* NaCu3F8 (P-1): r²SCAN distance to the convex hull 0.0 meV per atom, cohesive energy E$_{c}$ 3.66 eV per atom, mass per unit volume 4.38 g/cm³
* C$_{9}$H$_{15}$F$_{3}$O$_{3}$ (P6$_{3}$): r2SCAN+rVV10 distance to the convex hull 264 meV per atom, cohesive energy E$_{c}$ 4.34 eV per atom, mass per unit volume 1.51 g/cm³
* BaPdF5 (C2/c): r²SCAN distance to the convex hull 15 meV per atom, cohesive energy E$_{c}$ 4.19 eV per atom, mass per unit volume 5.45 g/cm³
* Sn$_{2}$MoO$_{6}$ (P321): r2SCAN+U distance to the convex hull 88 meV per atom, mass per unit volume 6.72 g/cm³, E$_{form}$ (SOC) -1.902 eV per atom
* PrPm$_{5}$N$_{6}$ (C2/m): r²SCAN (remark: 4f levels left out) distance to the convex hull 2 meV per atom, mass per unit volume 7.83 g/cm³
* CuMoC$_{2}$O$_{4}$NH$_{5}$ (P-1): r²SCAN distance to the convex hull 150 meV per atom, cohesive energy E$_{c}$ 4.57 eV per atom, mass per unit volume 2.90 g/cm³
* Bi$_{2}$ZnCrO$_{6}$ (Cm): r2SCAN+U distance to the convex hull 88 meV per atom, mass per unit volume 8.16 g/cm³, E$_{form}$ (SOC) -1.522 eV per atom
* CsCeSn$_{2}$Br$_{8}$ (P-1): r2SCAN+U distance to the convex hull 64 meV per atom, mass per unit volume 3.95 g/cm³
* CaVF$_{5}$ (C2/c): r2SCAN+U distance to the convex hull 0.0 meV per atom, mass per unit volume 3.04 g/cm³
* NaPb$_{2}$GaBr$_{6}$ (R3): r2SCAN+rVV10 distance to the convex hull 82 meV per atom, cohesive energy E$_{c}$ 2.97 eV per atom, mass per unit volume 4.83 g/cm³, E$_{form}$ (SOC) -0.988 eV per atom
* BaDyFe$_{4}$O$_{7}$ (P1): r2SCAN+U (remark: 4f levels left out) distance to the convex hull 50 meV per atom, mass per unit volume 5.85 g/cm³, total mag. moment w/o 4f contribution 1 μB per formula unit
* Tl$_{3}$Re$_{2}$NBr$_{10}$ (I4/mmm): r2SCAN+rVV10 distance to the convex hull 10 meV per atom, cohesive energy E$_{c}$ 3.31 eV per atom, mass per unit volume 6.26 g/cm³, E$_{form}$ (SOC) -0.599 eV per atom